Calculated properties

## CoAl5 (space group Pmmm)
AM05 results
theoretical band gap: 0.00 eV

## InB3NP3 (space group Pm)
r²SCAN results
lattice constant a: 5.698 Å
lattice constant b: 2.672 Å
lattice constant c: 7.449 Å
density: 3.934 g/cm³
mean distance to the nearest neighbour: 1.884 Å
β of the conventional cell: 108.9 °

## β-Ga₂O₃(-201) covered by TiNi
r²SCAN results
interface energy: -1.58 J/m²

## ScZrZn₂ (space group P4/mmm)
r²SCAN results
electrons per atom (filled shells, Sc 3d): 2.1
band centre from the Fermi level (filled shells, Sc 3d): -1.56 eV
electrons per atom (filled shells, Zr 4d): 3.5
band centre from the Fermi level (filled shells, Zr 4d): -1.53 eV
electrons per atom (filled shells, Zn 3d): 9.9
band centre from the Fermi level (filled shells, Zn 3d): -7.16 eV

## InAs(110) [F-43m]/BaHfN₂(001) [P4/nmm] interface
r²SCAN+rVV10 with HSE06 band edges results
valence offset (film less substrate): -0.76 eV
conduction offset (film less substrate): -2.61 eV

## Ta₅Mn₂₄ (space group I-43m)
r²SCAN results
log moment slope with log volume: 1.35
hydrostatic bulk modulus: 83.2 GPa

## ZrTi₂Pt₃Si₃ (space group P3m1), biaxial ε_∥ = -1%, (0001) plane
PBEsol results
volume: 17.1 Å³ per atom

## Cs2PbBrI3 (space group Immm), (100) surface, 8.8 Å film
HSE06 results
surface electron affinity: 2.91 eV

## AgCu2PSe4 (space group I-42m), Br on Se's site
r²SCAN with HSE06 band edges results
remark: further charges may be stable
transition level above valence band (0/-1): 0.69 eV
transition level below conduction band (0/-1): 0.56 eV

## Ag₃SbBr₈ (space group R-3m)
r²SCAN+rVV10 results
net moment: 0.12 μB per atom

## Fe₂ZnC (space group R3m)
r²SCAN results
electrons per atom (filled shells, Fe 3d): 6.7
band centre from the Fermi level (filled shells, Fe 3d): -2.82 eV
electrons per atom (filled shells, Zn 3d): 10
band centre from the Fermi level (filled shells, Zn 3d): -7.49 eV
electrons per atom (filled shells, C 2p): 3.4
band centre from the Fermi level (filled shells, C 2p): -6.01 eV

## CaRhSi₅ (space group P4/mmm)
PBEsol results
lowest optical phonon at the zone centre (negative if imaginary): -169.0 cm⁻¹

## In₃Ga₂AsSb₄ (space group R3m), ε = -2.25% along [0001], all other strain components zero
rSCAN results
theoretical band gap: 0.00 eV

## Hg₆Cu (space group R-3m)
PBEsol results
remark: without LO-TO splitting
top optical phonon: 129 cm⁻¹

## PdTeBrCl (space group P-1)
r²SCAN+rVV10 shifted to the HSE06 gap results
theoretical onset above band gap: 0.27 eV
onset of direct absorption at 10 per μm: 2.03 eV
direct absorption at 589 nm: 14 per μm
efficiency of an ideal solar cell 0.5 μm thick by direct absorption: 22.7 %

## Cu₃WO₆ (space group Pa-3)
r²SCAN results
distance to the next valence band of its spin: 0.00 eV